* Li5OCl3 (P4/mmm): r2SCAN unit cell volume (Z = 2) 252.7 Å³
* InTiVBr6 (C2): r2SCAN+U+rVV10 unit cell volume 554.9 Å³, number of formula units Z 2, volume per atom 30.83 Å³